Calculated properties

Compound, Space group, System, Functional, Remark, Bulk resistivity at room temperature [uOhm cm], measured
MoPtNi₂, "Pmm2, no. 25", -, r²SCAN, "doubtful: the k-mesh, or the interpolation on it, may be too coarse", 16.4, -
ε-Ti₂N, "P4₂/mnm, no. 136", -, GGA-PBEsol, -, 20.9, -
Sc4MoAl3, I4/mmm, -, r²SCAN, -, 32.6, -
YPdZn, "P6̄2m, no. 189", -, r²SCAN, -, 56.0, -
ScCuAg, I4mm, -, r²SCAN, -, 10.9, -
ZrPtAl, "P6̄2m, no. 189", -, PBEsol + SOC, -, 93.0, -
Ti3VC4, Cmmm, -, r²SCAN, -, 25.0, -
Na₂CdPb, "F4̄3m, no. 216", -, r²SCAN, -, 22.4, -
Al, "Fm3̄m, no. 225", -, r²SCAN, -, 2.1, resistivity 2.7 μΩ cm
CaMgAg, I4mm, -, r²SCAN, -, 14.5, -
TiWRuC, "P6̄m2, no. 187", -, r²SCAN, -, 36.4, -
Mg₂Cu₂Al, "Immm, no. 71", in the unit cell of Mg₂Pd₂Al, r²SCAN, -, 8.5, -
HfZr₃Ge₂N₂, "P3m1, no. 156", in the unit cell of HfZr₃Sn₂N₂, GGA-PBEsol, -, 26.2, -
ZnTi₆N₄, "Cmcm, no. 63", -, r²SCAN, -, 56.2, -
Sc₆SiSe₅, "C2/m, no. 12", -, r²SCAN, -, 29.0, -
YTiB₄, "P6/mmm, no. 191", -, GGA-PBEsol, -, 7.7, -
Ru₂Al₃, "I4/mmm, no. 139", -, GGA-PBEsol, -, 8.8, -
YZn₃Al₄, "P4/mmm, no. 123", -, r²SCAN, -, 11.9, -
Sr₂Ag, "I4/mmm, no. 139", -, r²SCAN, -, 19.8, -
NiCu₂Al₄, "I4/mmm, no. 139", -, GGA-PBEsol, -, 6.5, -
L12 LaPd₃, "Pm3̄m, no. 221", -, r²SCAN, -, 7.9, -
YZr4N4, I4/m, -, r²SCAN, -, 32.0, -
Hf₂V₃Ir, "R3̄m, no. 166", -, PBEsol + SOC, -, 23.0, -
La2PdCuZn4, Amm2, -, GGA-PBEsol, -, 40.8, -